Computed values

- ordered Ga0.8Al0.2Sb (Imm2): PBE conventional cell volume 599.0 Å³, number of atoms in the cell 20, volume per atom 29.95 Å³
- NaNbO2 (P3m1): PBE unit-cell volume 93.45 Å³, number of atoms in the cell 8